Nb₃Mo₁₃ (Pm3̄m), Re_Mo (site 3 of 4), sublattice concentration 1/26
functional: DFT (PBEsol)
substitution energy: -0.03 eV